Computed values

Compound  Space group  Theory  Remark  Result
hexagonal CuEuP  No. 194  PBEsol  -  magnetic moment per formula unit 7.00 μB
CoPd  P-6m2  PBEsol  -  net moment per formula unit 2.24 μB
cubic MnCd3S4  No. 215  HSE06  -  total magnetization 0.00 μB per formula unit
cubic FeZrBa2O6  No. 225  r2SCAN  other calculations of this phase find no net moment  net moment 4.0 μB/formula unit
C7H8S2  P1  r2SCAN+D4  -  total spin moment 0.00 μB per formula unit
orthorhombic SrBaSiS4  No. 62  HSE06  -  total spin moment per formula unit 0.00 μB
tetragonal MgSrTe2  No. 140  r2SCAN+rVV10  -  magnetic moment per formula unit 0.00 μB
cubic Hg2ThLi  No. 225  r2SCAN  -  total spin moment 0.00 μB/formula unit
hexagonal Mg2Eu  No. 191  PBE  -  total magnetic moment 0.00 μB per formula unit
tetragonal Au2Cu2Ti3  No. 139  r2SCAN  -  magnetic moment 0.00 μB/formula unit
monoclinic Sn2Th3N2  No. 12  r2SCAN  -  magnetic moment 0.00 μB/formula unit
tetragonal SnY3H4  No. 123  r2SCAN  -  net magnetic moment per f.u. 0.00 μB